amorphous Si54N31H15 at 2.402 g/cm³
functional: r²SCAN+rVV10
remark: a learned potential made the glass
elastic modulus: 134 GPa
average coordination number Z: 3.62
average nearest-neighbor bond length: 1.979 Å
E_form: -0.455 eV atom⁻¹
hydrostatic pressure P: -1.1 GPa